{"compound": "Rb4K8SbAsBi2", "space_group": "Imm2", "method": "PBEsol", "unit cell volume [Å³]": 1412, "number of formula units Z": 2}
{"compound": "rutile NiF₂", "method": "PBE", "unit cell volume (Z = 2) [Å³]": 68.78}